Computed values

[DFT-r2SCAN] Bi₂GaO₄F [C2/m]: conventional cell volume (Z = 2) = 209.7 Å³
[DFT-r2SCAN] Na₂FeGeS₄ [I4̄]: conventional cell volume (Z = 2) = 367.8 Å³
[PET-OMat-S (machine-learned potential)] Ta₅W [Cmmm]: conventional cell volume (Z = 2) = 214.4 Å³, volume per atom = 17.87 Å³
[DFT-r2SCAN] Hf₅N₄ [I4/m]: conventional cell volume (Z = 2) = 231.3 Å³
[DFT-PBEsol] Al₃GaSb₄O₁₆ [C2]: conventional cell volume = 494.1 Å³, number of formula units Z = 2, volume per atom = 10.29 Å³
[DFT-r2SCAN] HfZrCSb [P3̄m1]: conventional cell volume (8 atoms) = 141.4 Å³
[HSE06+D3] TlVO₃ [Pbcm]: conventional cell volume = 343.4 Å³, number of formula units Z = 4
[DFT-PBEsol] AgTlSSe [I2₁2₁2₁]: conventional cell volume = 424.6 Å³, number of formula units Z = 4, volume per atom = 26.54 Å³
[rev-vdW-DF2] CuPt-ordered InAlP₂ [R3m]: conventional cell volume (hexagonal axes) = 281.4 Å³, number of formula units Z = 3
[r2SCAN+U] AcCrMoO6 [P312]: conventional cell volume = 123.7 Å³, number of atoms in the cell = 9
[TM] Li3SbO4 [P-43n]: conventional cell volume = 173.4 Å³, number of atoms in the cell = 16
[DFT-r2SCAN] Cs₂PbSnBr₄Cl₂ [I4/mmm]: conventional cell volume = 778.3 Å³, number of formula units Z = 2
[DFT-PBEsol] BaCdOPo [P63mc]: conventional cell volume (8 atoms) = 228.7 Å³, volume per atom = 28.59 Å³
[DFT-PBEsol] HfWN2 [P-6]: conventional cell volume = 136.1 Å³, number of formula units Z = 3
[DFT-r2SCAN] SrN [Cmce]: conventional cell volume = 287.2 Å³, number of atoms in the cell = 16
[DFT-r2SCAN] YAg2Cd [Fm-3m]: conventional cell volume = 334.2 Å³, number of atoms in the cell = 16, volume per atom = 20.89 Å³
[DFT-r2SCAN] ZrMnRuRh [F4̄3m]: conventional cell volume = 250.9 Å³, number of atoms in the cell = 16, volume per atom = 15.68 Å³
[DFT-PBE] zinc-blende InP [F-43m]: conventional cell volume = 212.2 Å³, number of formula units Z = 4, volume per atom = 26.53 Å³
[DFT (LDA)] HgZnSTe [P3m1]: conventional cell volume = 103.2 Å³, number of atoms in the cell = 4
[DFT-PBEsol] ScPt₂Hg [P4/mmm]: conventional cell volume (4 atoms) = 67.90 Å³
[r2SCAN+rVV10] CuFeO(PO4) [C2/c]: conventional cell volume (Z = 4) = 348.2 Å³
[DFT-r2SCAN] Ga4NSb3 [Pmm2]: conventional cell volume (8 atoms) = 188.2 Å³
[DFT (LDA)] Ni₃CoInBi [P6̄m2]: conventional cell volume = 81.72 Å³, number of formula units Z = 1
[DFT-r2SCAN] MgCdZn₂O₄ [I4̄2m]: conventional cell volume = 204.5 Å³, number of formula units Z = 2
[r2SCAN+rVV10] SrSnBrF3 [P4/nmm]: conventional cell volume (12 atoms) = 242.5 Å³
[DFT-PBEsol] Co₂NiGa₃ [P4/mmm]: conventional cell volume (6 atoms) = 69.60 Å³
[r2SCAN+rVV10] Ba4HfAs4 [P42/nmc]: conventional cell volume (18 atoms) = 629.3 Å³
[r2SCAN+rVV10] CuGaGe₂P₄ [Pc]: conventional cell volume = 306.7 Å³, number of atoms in the cell = 16
[DFT-PBEsol] KV₂O₄(IO₃)₃ [Ima2]: conventional cell volume = 1104 Å³, number of formula units Z = 4
[DFT-PBEsol] Al₂PAs [R3m]: conventional cell volume (hexagonal axes) = 260.5 Å³, number of formula units Z = 3
[r2SCAN+rVV10] CaBiBrCl [R-3m]: conventional cell volume (hexagonal axes, Z = 6) = 786.7 Å³
[r2SCAN+U] LiBaV₂Si₄O₁₂ [C2/m]: conventional cell volume (Z = 2) = 451.2 Å³